Computed values

According to r2SCAN+U+rVV10, calcite-type VBO3 has a conventional cell volume (hexagonal axes) of 267.9 Å³ and a number of formula units Z of 6.
According to PET-OMAD-S+D3(BJ) (machine-learned potential), wurtzite AlN (space group P63mc) has a unit-cell volume (4 atoms) of 41.11 Å³.
At the PBEsol level, Al4PSbAs2 (space group I-4) shows a volume of the unit cell of 379.3 Å³, a number of formula units Z of 2 and a volume per atom of 23.71 Å³.
At the OFR2 level, BaPt3P (space group P4mm) shows a cell volume V (Z = 1) of 95.30 Å³.
At the mBEEF level, IrAgCu2 (space group Pmm2) shows a conventional cell volume of 54.14 Å³ and a number of atoms in the cell of 4.
According to PET-OMat-S (machine-learned potential), Fe5PtPdNi3 (space group P4mm) has a volume of the unit cell of 122.0 Å³ and a number of atoms in the cell of 10.
At the r²SCAN level, YTa2O6 (space group Pmc21) shows a unit cell volume (Z = 2) of 234.2 Å³ and a volume per atom of 13.01 Å³.
According to PBEsol, In2Ga2S3Te (space group Pm) has a unit cell volume of 186.9 Å³ and a number of formula units Z of 1.
At the PBEsol level, AgNi3In (space group C2/m) shows a unit-cell volume of 272.6 Å³ and a number of formula units Z of 4.
At the PBE level, Cs2TeI6 (space group Fm-3m) shows a volume of the conventional unit cell (36 atoms) of 1765 Å³.
According to PET-OMat-S (machine-learned potential), Na2ThSb2 (space group P-3m1) has a volume of the unit cell of 160.5 Å³ and a number of formula units Z of 1.
At the HSE06 level, Li2CrBr4 (space group C2/m) shows a unit cell volume of 337.6 Å³ and a number of formula units Z of 2.
At the PET-MAD-S 1.6 (machine-learned potential) level, BeZnSi2As4 (space group C2) shows a unit cell volume (Z = 6) of 971.4 Å³.
At the r²SCAN level, Na2Sc3Cl8 (space group Cm) shows a unit-cell volume (Z = 2) of 628.4 Å³ and a volume per atom of 24.17 Å³.
At the PBE level, Cr2Ta4O13 (space group C2/m) shows a cell volume V of 587.9 Å³ and a number of atoms in the cell of 38.
At the PBEsol level, FeCo3Si4 (space group R3) shows a conventional cell volume (hexagonal axes, 24 atoms) of 254.8 Å³.
According to LDA, PtCoSi4 (space group R-3m) has a cell volume V (hexagonal axes, 18 atoms) of 251.2 Å³.
According to r²SCAN, Na9GdGe4S12 (space group C2) has a unit cell volume (52 atoms) of 1164 Å³.
According to r2SCAN+rVV10, Pb2AlNbO6 (space group Fm-3m) has a volume of the conventional unit cell (40 atoms) of 479.1 Å³.
At the PET-MAD-S 1.6 (machine-learned potential) level, InGa2AlSe6 (space group R3) shows a volume of the conventional unit cell (hexagonal axes, 30 atoms) of 668.7 Å³ and a volume per atom of 22.29 Å³.
According to HSEsol, Cs2KTlCl6 (space group Fm-3m) has a cell volume V (40 atoms) of 1331 Å³ and a volume per atom of 33.27 Å³.
According to PET-OMAD-S (machine-learned potential), Cd3Hg3Se2Te2S2 (space group Cm) has a volume of the conventional unit cell (Z = 2) of 697.7 Å³.
At the B1WC level, LaOF (space group F-43m) shows a volume of the unit cell of 183.5 Å³ and a number of atoms in the cell of 12.
At the PBE level, TiGe (space group R-3m) shows a unit cell volume (hexagonal axes) of 98.65 Å³ and a number of formula units Z of 3.
According to OFR2, TaSi (space group Pnma) has a cell volume V of 120.5 Å³, a number of atoms in the cell of 8 and a volume per atom of 15.06 Å³.
At the PBE level, BaAl2SnO6 (space group P4/mmm) shows a unit cell volume (Z = 1) of 111.3 Å³ and a volume per atom of 11.13 Å³.
According to HSE06, Rb3BiO3 (space group P213) has a conventional cell volume of 699.7 Å³ and a number of formula units Z of 4.
According to r²SCAN, bcc Fe (remark: doubtful) has a unit cell volume of 23.51 Å³ and a number of atoms in the cell of 2.
At the r2SCAN+rVV10 level, LaPtSi (space group P4/nmm) shows a volume of the conventional unit cell of 126.4 Å³ and a number of formula units Z of 2.
At the SOGGA level, ScPt5Si (space group P4/mmm) shows a cell volume V (Z = 1) of 106.8 Å³.
At the HSE06 level, In7PN4Sb2 (space group R3m) shows a cell volume V (hexagonal axes) of 890.1 Å³ and a number of formula units Z of 3.
According to rev-vdW-DF2, W4S2Se5Te (space group P3m1) has a unit cell volume of 245.5 Å³, a number of formula units Z of 1 and a volume per atom of 20.46 Å³.